DFT results

1. rhombohedral Ca1 La2 Ni9 (space group R3m): r2SCAN + SOC μ₀M_spin 0.12 T
2. monoclinic Co2 Pd1 Pt2 (space group C2/m): r2SCAN + SOC μ₀M_spin 0.89 T
3. orthorhombic Mn3 Pt5 (space group Cmmm): r2SCAN + SOC μ₀M_spin 0.42 T
4. monoclinic Mn1 Na1 O4 Rb2 (space group P2_1/m): r2SCAN + SOC μ₀M_spin 0.17 T
5. tetragonal Cr1 Ni9 V2 (space group P4/mmm): r2SCAN + SOC μ₀M_spin 0.38 T
6. tetragonal Co1 Fe1 Ti2 (space group P4/mmm): r2SCAN + SOC μ₀M_spin 0.22 T
7. monoclinic Au1 Fe2 Ni6 (space group C2/m): r2SCAN + SOC μ₀M_spin 1.15 T
8. Fe3Ge (space group Pm-3m): r2SCAN + SOC μ₀M_spin 1.85 T [observed: saturation moment per atom 1.65 μB (cubic L1_2 (ε1), 0 K)]